Simulation summary

With DFT (PBEsol), we obtain for HfZr2S6 (space group C2/m) a longitudinal sound speed in the polycrystalline material of 4.454 km s⁻¹, a S-wave velocity of the polycrystalline material of 2.637 km s⁻¹ and a θ_D from elastic constants of 310.4 K. With SevenNet-l3i5 (machine-learned potential), we obtain for LuCu6S8 (space group Fm-3m) a longitudinal sound speed in the polycrystalline material of 4.604 km s⁻¹, a S-wave velocity of the polycrystalline material of 1.431 km s⁻¹ and a θ_D from elastic constants of 171.5 K. With DFT (PBEsol), we obtain for orthorhombic ZnAlB4 (space group No. 71) a longitudinal sound speed in the polycrystalline material of 8.515 km s⁻¹, a S-wave velocity of the polycrystalline material of 4.628 km s⁻¹ and a θ_D from elastic constants of 748.7 K. With PET-MAD-S 1.6+D3(BJ) (machine-learned potential), we obtain for YAlF6 (space group Fm-3m) a longitudinal sound speed in the polycrystalline material of 7.146 km s⁻¹, a S-wave velocity of the polycrystalline material of 3.775 km s⁻¹ and a θ_D from elastic constants of 501.5 K. With DFT (PBEsol), we obtain for Fe2As2O7 (space group C2/m) a longitudinal sound speed in the polycrystalline material of 6.169 km s⁻¹, a S-wave velocity of the polycrystalline material of 2.711 km s⁻¹ and a θ_D from elastic constants of 398.7 K. Calculations on Cr4AgZnTe8 (space group F-43m) with PET-OMat-S (machine-learned potential) yield a longitudinal sound speed in the polycrystalline material of 3.433 km s⁻¹, a S-wave velocity of the polycrystalline material of 1.612 km s⁻¹ and a θ_D from elastic constants of 180.2 K. Calculations on La2Zn2Al4SiGe (space group Amm2) with DFT (PBEsol) yield a longitudinal sound speed in the polycrystalline material of 5.118 km s⁻¹, a S-wave velocity of the polycrystalline material of 2.784 km s⁻¹ and a θ_D from elastic constants of 345.3 K. Calculations on tetragonal LuMnNO (space group No. 123) with DFT (PBEsol) (remark: not the ground state) yield a longitudinal sound speed in the polycrystalline material of 5.813 km s⁻¹, a S-wave velocity of the polycrystalline material of 3.478 km s⁻¹ and a θ_D from elastic constants of 505.1 K. With MACE-MPA-0 (machine-learned potential), we obtain for Ti3Cu (space group Pm-3n) a longitudinal sound speed in the polycrystalline material of 5.802 km s⁻¹, a S-wave velocity of the polycrystalline material of 3.129 km s⁻¹ and a θ_D from elastic constants of 416.7 K.